Compound & Space group & System & experiment & Theory & Result \\
\hline
Zr₃Au₂Al & Fd3̄m & - & - & DFT-r2SCAN & energy above the hull (EAH) 70 meV/atom; cohesive energy (E_coh) 5.11 eV/atom; DOS at EF 0.69 per eV per atom; unrenormalized Sommerfeld coefficient γ0 9.84 mJ/(mol K²); ρ 9.77 g/cm³; E_form (SOC) -0.555 eV/atom \\
CaCoN₃ & Pmma & - & - & DFT-r2SCAN & energy above the hull (EAH) 49 meV/atom; cohesive energy (E_coh) 4.62 eV/atom; DOS at EF 0.27 per eV per atom; unrenormalized Sommerfeld coefficient γ0 3.25 mJ/(mol K²); ρ 3.37 g/cm³ \\
CoSnSi & F4̄3m & - & - & PBEsol+DMFT & electronic heat capacity coefficient 4.053 mJ/(mol K²) \\
Hf₅Ru₄Pd & P4/mmm & - & - & DFT-r2SCAN & energy above the hull (EAH) 32 meV/atom; cohesive energy (E_coh) 6.91 eV/atom; DOS at EF 0.47 per eV per atom; unrenormalized Sommerfeld coefficient γ0 11.0 mJ/(mol K²); ρ 13.59 g/cm³; E_form (SOC) -0.805 eV/atom \\
TiW₂Si₆ & C222 & - & - & r²SCAN, quasi-harmonic to first order, at constant pressure, with the electrons' part, if any & Cp(300 K) from r2SCAN 195.3 J/(mol K) \\
MgPt₂O₆ & P3̄1m & - & - & DFT-r2SCAN & energy above the hull (EAH) 91 meV/atom; cohesive energy (E_coh) 4.35 eV/atom; DOS at EF 0.26 per eV per atom; unrenormalized Sommerfeld coefficient γ0 5.49 mJ/(mol K²); ρ 8.57 g/cm³; E_form (SOC) -1.032 eV/atom \\
La₂Au₃Zn & Fmmm & - & - & DFT-r2SCAN & energy above the hull (EAH) 0.0 meV/atom; cohesive energy (E_coh) 4.09 eV/atom; DOS at EF 0.67 per eV per atom; unrenormalized Sommerfeld coefficient γ0 9.42 mJ/(mol K²); ρ 10.85 g/cm³; E_form (SOC) -0.846 eV/atom \\
La₂Mn₂O₃Se₂ & I4/mmm & - & - & DFT-r2SCAN & S_vib at 50 K 31.5 J/(mol K); S_vib at 100 K 97.2 J/(mol K); S_vib at 200 K 204.3 J/(mol K); S_vib at 298 K 280.8 J/(mol K); S_vib at 600 K 429.3 J/(mol K); S_vib at 1000 K 541.8 J/(mol K) \\
monoclinic Cu₂SiS₃ & - & - & - & DFT-r2SCAN & S_vib at 50 K 17.4 J/(mol K); S_vib at 100 K 53.4 J/(mol K); S_vib at 200 K 118.2 J/(mol K); S_vib at 298 K 166.8 J/(mol K); S_vib at 600 K 264.0 J/(mol K); S_vib at 1000 K 338.4 J/(mol K) \\
calcium triphosphide (CaP₃) & P1̄ & - & - & DFT-r2SCAN & S_vib at 50 K 6.4 J/(mol K); S_vib at 100 K 26.8 J/(mol K); S_vib at 200 K 68.4 J/(mol K); S_vib at 298 K 100.8 J/(mol K); S_vib at 600 K 165.2 J/(mol K); S_vib at 1000 K 214.8 J/(mol K) \\
Sc3ZrIr4 & R-3m & - & - & DFT-r2SCAN & energy above the hull (EAH) 27 meV/atom; cohesive energy (E_coh) 6.84 eV/atom; DOS at EF 0.44 per eV per atom; unrenormalized Sommerfeld coefficient γ0 8.32 mJ/(mol K²); ρ 12.14 g/cm³; E_form (SOC) -1.039 eV/atom \\
LaCoP & I4₁md & - & - & PBEsol+DMFT & electronic heat capacity coefficient 11.928 mJ/(mol K²) \\
AcAmN₂ & R3̄m & - & - & DFT-r2SCAN & energy above the hull (EAH) 88 meV/atom; cohesive energy (E_coh) 5.05 eV/atom; DOS at EF 0.54 per eV per atom; unrenormalized Sommerfeld coefficient γ0 5.08 mJ/(mol K²); ρ 11.43 g/cm³; E_form (SOC) -1.267 eV/atom \\
Pd3Pt3In2 & Pmmm & - & - & DFT-r2SCAN & energy above the hull (EAH) 10 meV/atom; cohesive energy (E_coh) 4.73 eV/atom; DOS at EF 0.76 per eV per atom; unrenormalized Sommerfeld coefficient γ0 14.24 mJ/(mol K²); ρ 14.64 g/cm³; E_form (SOC) -0.443 eV/atom \\
Mo3S4 & R-3 & - & - & DFT-r2SCAN & constant-volume heat capacity at 50 K 25.9 J/(mol K); constant-volume heat capacity at 100 K 74.2 J/(mol K); constant-volume heat capacity at 200 K 132.3 J/(mol K); constant-volume heat capacity at 298 K 152.6 J/(mol K); constant-volume heat capacity at 600 K 168.7 J/(mol K); constant-volume heat capacity at 1000 K 172.2 J/(mol K) \\
Sc4RhIr3 & I4/mmm & - & - & DFT-r2SCAN & energy above the hull (EAH) 2 meV/atom; cohesive energy (E_coh) 6.48 eV/atom; DOS at EF 0.24 per eV per atom; unrenormalized Sommerfeld coefficient γ0 4.40 mJ/(mol K²); ρ 10.77 g/cm³; E_form (SOC) -1.099 eV/atom \\
TaW₃Mo₄ & Immm & - & - & DFT-r2SCAN & energy above the hull (EAH) 23 meV/atom; cohesive energy (E_coh) 6.86 eV/atom; DOS at EF 0.43 per eV per atom; unrenormalized Sommerfeld coefficient γ0 8.08 mJ/(mol K²); ρ 14.48 g/cm³; E_form (SOC) -0.054 eV/atom \\
C54 titanium disilicide (TiSi2) & - & - & heat capacity 65.49 J/(mol K) (298 K) & DFT-r2SCAN & constant-volume heat capacity at 50 K 4.2 J/(mol K); constant-volume heat capacity at 100 K 24.9 J/(mol K); constant-volume heat capacity at 200 K 53.4 J/(mol K); constant-volume heat capacity at 298 K 63.9 J/(mol K); constant-volume heat capacity at 600 K 72.0 J/(mol K); constant-volume heat capacity at 1000 K 73.8 J/(mol K) \\
Fe₂Co & P6̄m2 & - & - & PBEsol+DMFT & electronic heat capacity coefficient 16.395 mJ/(mol K²) \\
cadmium hydroxide chloride (Cd(OH)Cl) & P6₃mc & - & - & r²SCAN+rVV10 & constant-volume heat capacity at 50 K 22.0 J/(mol K); constant-volume heat capacity at 100 K 42.4 J/(mol K); constant-volume heat capacity at 200 K 63.6 J/(mol K); constant-volume heat capacity at 298 K 74.4 J/(mol K); constant-volume heat capacity at 600 K 86.0 J/(mol K); constant-volume heat capacity at 1000 K 90.4 J/(mol K) \\
MoNi₆Sb & Pmm2 & - & - & DFT-r2SCAN & energy above the hull (EAH) 58 meV/atom; cohesive energy (E_coh) 4.54 eV/atom; DOS at EF 0.74 per eV per atom; unrenormalized Sommerfeld coefficient γ0 13.84 mJ/(mol K²); ρ 9.85 g/cm³; E_form (SOC) -0.031 eV/atom \\
Co₂AlSi₂ & P3̄m1 & +1% biaxial strain in the (0001) plane & - & PBEsol+DMFT & electronic heat capacity coefficient 4.190 mJ/(mol K²) \\
WRu & P4/nmm & - & - & PBEsol+DMFT & electronic heat capacity coefficient 5.268 mJ/(mol K²) \\
ScRu₄B₄ & I4₁/acd & - & - & DFT-r2SCAN & energy above the hull (EAH) 61 meV/atom; cohesive energy (E_coh) 6.50 eV/atom; DOS at EF 0.80 per eV per atom; unrenormalized Sommerfeld coefficient γ0 17.10 mJ/(mol K²); ρ 8.13 g/cm³ \\